HSE06 gives a vacancy of Ge next to a vacancy of Ge in zinc-blende SiGe [F-43m] (an ordered alloy) (remark: v_Ge–v_Ge(-2) can rearrange into a lower defect; a lower state of v_Ge–v_Ge(-2) may be missing; v_Ge(-1) can rearrange into a lower defect) a pairing energy (isolated defects minus complex) for (V$_{Ge}$–V$_{Ge}$)$^{2-}$ from V$_{Ge}^{-}$ + V$_{Ge}^{-}$ of 1.65 eV. HSE06 gives a vacancy of Ti next to interstitial H in rutile TiO2 [P42/mnm] (remark: sensitive to the host's soft mode; the host may rearrange around v_Ti–H_i(+1); the host may rearrange around v_Ti(0)) a pairing energy (isolated defects minus complex) for Fermi level at the host's own trapped hole's level of 0.39 eV. r²SCAN predicts that the H interstitial next to a Be-on-B substitution in hexagonal boron nitride has a pairing energy (isolated defects minus complex) for (Be$_{B}$–H$_{i}$)$^{0}$ from Be$_{B}^{-}$ + H$_{i}^{+}$ of 1.84 eV and a pairing energy (isolated defects minus complex) for (Be$_{B}$–H$_{i}$)$^{2-}$ from Be$_{B}^{-}$ + H$_{i}^{-}$ of -0.50 eV. r²SCAN predicts that a Sn-on-Zn substitution next to a S-on-O substitution in zinc monoxide has a pairing energy (isolated defects minus complex) for (S$_{O}$–Sn$_{Zn}$)$^{2+}$ from S$_{O}^{0}$ + Sn$_{Zn}^{2+}$ of 0.00 eV. HSE06 predicts that a P-on-Si substitution next to an Al-on-Si substitution in beta-carborundum has a pairing energy (isolated defects minus complex) for (Al$_{Si}$–P$_{Si}$)$^{0}$ from Al$_{Si}^{-}$ + P$_{Si}^{+}$ of 0.49 eV. PBE0 gives a Ga self-interstitial next to an Al-on-Ga substitution in beta-gallium sesquioxide a pairing energy (isolated defects minus complex) for (Al$_{Ga}$–Ga$_{i}$)$^{3+}$ from Al$_{Ga}^{0}$ + Ga$_{i}^{3+}$ of 0.10 eV and a pairing energy (isolated defects minus complex) for (Al$_{Ga}$–Ga$_{i}$)$^{+}$ from Al$_{Ga}^{0}$ + Ga$_{i}^{+}$ of -0.03 eV. PBE0 predicts that a N-on-O substitution next to a Ca-on-La substitution in rhombohedral perovskite lanthanum aluminium oxide (remark: Ca_La–N_O(+5) may not be converged) has a pairing energy (isolated defects minus complex) for (Ca$_{La}$–N$_{O}$)$^{5+}$ from Ca$_{La}^{+}$ + N$_{O}^{4+}$ of 2.17 eV. HSE06 gives a N-on-O substitution next to a La-on-Zr substitution in zircon-type ZrSiO$_{4}$ a pairing energy (isolated defects minus complex) for (La$_{Zr}$–N$_{O}$)$^{+}$ from La$_{Zr}^{-}$ + N$_{O}^{2+}$ of 0.75 eV, a pairing energy (isolated defects minus complex) for (La$_{Zr}$–N$_{O}$)$^{0}$ from La$_{Zr}^{-}$ + N$_{O}^{+}$ of 0.40 eV, a pairing energy (isolated defects minus complex) for (La$_{Zr}$–N$_{O}$)$^{-}$ from La$_{Zr}^{-}$ + N$_{O}^{0}$ of -0.19 eV and a pairing energy (isolated defects minus complex) for (La$_{Zr}$–N$_{O}$)$^{2-}$ from La$_{Zr}^{-}$ + N$_{O}^{-}$ of -0.62 eV. r²SCAN predicts that a C-on-Si substitution next to a C-on-Si substitution in β-trisilicon tetranitride [P6$_{3}$/m] (remark: C_Si–C_Si(-4) may not be converged) has a pairing energy (isolated defects minus complex) for (C$_{Si}$–C$_{Si}$)$^{4-}$ from C$_{Si}^{2-}$ + C$_{Si}^{2-}$ of 1.56 eV. HSE06 predicts that the H interstitial next to an Al-on-Ge substitution in α-quartz germanium(IV) oxide [P3$_{1}$21] has a pairing energy (isolated defects minus complex) for neutral defects of 4.99 eV. HSE06 predicts that an Y-on-Zr substitution next to a Mg-on-Zr substitution in monoclinic zirconium(IV) oxide has a pairing energy (isolated defects minus complex) for E$_{F}$ at midgap of -0.25 eV, a pairing energy (isolated defects minus complex) for E$_{F}$ at the CBM of -0.25 eV and a pairing energy (isolated defects minus complex) for neutral defects of 0.82 eV. HSE06 predicts that a P-on-N substitution next to a Mn-on-Ga substitution in gallium mononitride has a pairing energy (isolated defects minus complex) for E$_{F}$ at the VBM of 0.73 eV, a pairing energy (isolated defects minus complex) for E$_{F}$ at midgap of 0.69 eV, a pairing energy (isolated defects minus complex) for E$_{F}$ at the CBM of -0.03 eV and a pairing energy (isolated defects minus complex) for neutral defects of 0.69 eV. r²SCAN gives a Sr-on-Hf substitution next to a Ca-on-Hf substitution in monoclinic hafnium(IV) oxide (remark: the host may rearrange around Ca_Hf–Sr_Hf(-2); the host may rearrange around Ca_Hf(0)) a pairing energy (isolated defects minus complex) for (Ca$_{Hf}$–Sr$_{Hf}$)$^{2-}$ from Ca$_{Hf}^{0}$ + Sr$_{Hf}^{2-}$ of 1.18 eV. r²SCAN gives a zirconium–oxygen divacancy in hafnium zirconate [Pc] (an ordered alloy) (remark: the host may rearrange around v_O–v_Zr(+1); the host may rearrange around v_Zr(-1); v_Zr can rearrange into a lower defect) a pairing energy (isolated defects minus complex) for (V$_{O}$–V$_{Zr}$)$^{+}$ from V$_{O}^{2+}$ + V$_{Zr}^{-}$ of 1.59 eV. HSE06 gives a Si-on-Ga substitution next to an Al-on-Ga substitution in indium gallium zinc oxide [P2/m] (an ordered alloy) a pairing energy (isolated defects minus complex) for E$_{F}$ at the VBM of 0.04 eV, a pairing energy (isolated defects minus complex) for E$_{F}$ at midgap of 0.04 eV, a pairing energy (isolated defects minus complex) for E$_{F}$ at the CBM of 0.04 eV and a pairing energy (isolated defects minus complex) for neutral defects of 0.04 eV. r²SCAN predicts that a C-on-As substitution next to As on the B site in c-boron monoarsenide (remark: As_B–C_As(+1) can rearrange into a lower defect; As_B–C_As can rearrange into a lower defect) has a pairing energy (isolated defects minus complex) for (As$_{B}$–C$_{As}$)$^{+}$ from As$_{B}^{2+}$ + C$_{As}^{-}$ of 1.87 eV. PBE0 predicts that the F interstitial next to a Sn-on-In substitution in bixbyite diindium trioxide (remark: F_i can rearrange into a lower defect) has a pairing energy (isolated defects minus complex) for (Sn$_{In}$–F$_{i}$)$^{0}$ from Sn$_{In}^{+}$ + F$_{i}^{-}$ of 0.45 eV. HSE06 predicts that the H interstitial next to a W-on-Mo substitution in 2H-moly disulfide has a pairing energy (isolated defects minus complex) for E$_{F}$ at the VBM of -0.05 eV, a pairing energy (isolated defects minus complex) for E$_{F}$ at midgap of -0.05 eV, a pairing energy (isolated defects minus complex) for E$_{F}$ at the CBM of -0.04 eV and a pairing energy (isolated defects minus complex) for neutral defects of -0.03 eV. HSE06 gives the H interstitial next to a P vacancy in gallium monophosphide (remark: v_P–H_i(-2) can rearrange into a lower defect; v_P–H_i can rearrange into a lower defect; v_P(-3) can rearrange into a lower defect; v_P can rearrange into a lower defect; a lower state of v_P(-3) may be missing) a pairing energy (isolated defects minus complex) for E$_{F}$ at the CBM of 0.97 eV. HSE06 predicts that a Si-on-Ga substitution next to a Cu-on-Ga substitution in gallium monoarsenide has a pairing energy (isolated defects minus complex) for (Cu$_{Ga}$–Si$_{Ga}$)$^{0}$ from Cu$_{Ga}^{-}$ + Si$_{Ga}^{+}$ of 0.39 eV and a pairing energy (isolated defects minus complex) for (Cu$_{Ga}$–Si$_{Ga}$)$^{-}$ from Cu$_{Ga}^{2-}$ + Si$_{Ga}^{+}$ of 0.61 eV. r²SCAN gives the Li interstitial next to a Mg-on-Si substitution in alpha-quartz silicon(IV) oxide [P3$_{2}$21] a pairing energy (isolated defects minus complex) for (Mg$_{Si}$–Li$_{i}$)$^{0}$ from Mg$_{Si}^{-}$ + Li$_{i}^{+}$ of 1.58 eV and a pairing energy (isolated defects minus complex) for (Mg$_{Si}$–Li$_{i}$)$^{-}$ from Mg$_{Si}^{2-}$ + Li$_{i}^{+}$ of 2.71 eV. r²SCAN predicts that a N-on-O substitution next to an Al-on-La substitution in A-lanthanum sesquioxide has a pairing energy (isolated defects minus complex) for (Al$_{La}$–N$_{O}$)$^{-}$ from Al$_{La}^{0}$ + N$_{O}^{-}$ of 0.17 eV. r²SCAN predicts that C on Al's site next to Si on Al's site in α-Al2O3 [R-3c] (remark: C_Al–Si_Al(-2) has rearranged away from the named sites; the host may rearrange around C_Al–Si_Al(-2); the host may rearrange around C_Al(-3)) has a pairing energy (isolated defects minus complex) for (C$_{Al}$–Si$_{Al}$)$^{2-}$ from C$_{Al}^{3-}$ + Si$_{Al}^{+}$ of 1.94 eV. HSE06 gives Si at a substitutional site next to Ga at a substitutional site in germanium a pairing energy (isolated defects minus complex) for (Ga$_{Ge}$–Si$_{Ge}$)$^{-}$ from Ga$_{Ge}^{-}$ + Si$_{Ge}^{0}$ of -0.02 eV. HSE06 predicts that the Pt–vacancy pair in elemental silicon has a pairing energy (isolated defects minus complex) for (Pt$_{Si}$–V$_{Si}$)$^{2-}$ from Pt$_{Si}^{-}$ + V$_{Si}^{-}$ of 4.13 eV. PBE0 predicts that Si on Hf's site next to Y on Hf's site in HfSiO4 [I41/amd] has a pairing energy (isolated defects minus complex) for (Si$_{Hf}$–Y$_{Hf}$)$^{0}$ from Si$_{Hf}^{+}$ + Y$_{Hf}^{-}$ of 0.64 eV, a pairing energy (isolated defects minus complex) for (Si$_{Hf}$–Y$_{Hf}$)$^{-}$ from Si$_{Hf}^{0}$ + Y$_{Hf}^{-}$ of 0.11 eV, a pairing energy (isolated defects minus complex) for (Si$_{Hf}$–Y$_{Hf}$)$^{2-}$ from Si$_{Hf}^{-}$ + Y$_{Hf}^{-}$ of 0.07 eV and a pairing energy (isolated defects minus complex) for (Si$_{Hf}$–Y$_{Hf}$)$^{3-}$ from Si$_{Hf}^{2-}$ + Y$_{Hf}^{-}$ of -0.39 eV. r²SCAN predicts that a N-on-O substitution next to an Al-on-Sc substitution in bixbyite scandium sesquioxide (remark: the host may rearrange around Al_Sc–N_O(+3)) has a pairing energy (isolated defects minus complex) for (Al$_{Sc}$–N$_{O}$)$^{3+}$ from Al$_{Sc}^{0}$ + N$_{O}^{3+}$ of 0.84 eV. HSE06 gives an In-on-Cd substitution next to an In-on-Cd substitution in cadmium(II) telluride a pairing energy (isolated defects minus complex) for E$_{F}$ at the VBM of -0.30 eV, a pairing energy (isolated defects minus complex) for E$_{F}$ at midgap of -0.30 eV, a pairing energy (isolated defects minus complex) for E$_{F}$ at the CBM of -0.23 eV and a pairing energy (isolated defects minus complex) for neutral defects of -0.23 eV. PBE0 predicts that O on the N site next to an Al-on-Si substitution in disilicon dinitride oxide [Cmc2$_{1}$] (remark: the host may rearrange around Al_Si–O_N(-2)) has a pairing energy (isolated defects minus complex) for (Al$_{Si}$–O$_{N}$)$^{2-}$ from Al$_{Si}^{-}$ + O$_{N}^{-}$ of -0.32 eV. PBE0 gives a Li-on-Al substitution next to a C-on-N substitution in aluminium nitride (remark: C_N–Li_Al(+4) can rearrange into a lower defect; C_N–Li_Al(+4) may not be converged; C_N–Li_Al can rearrange into a lower defect) a pairing energy (isolated defects minus complex) for (C$_{N}$–Li$_{Al}$)$^{4+}$ from C$_{N}^{3+}$ + Li$_{Al}^{+}$ of 5.90 eV.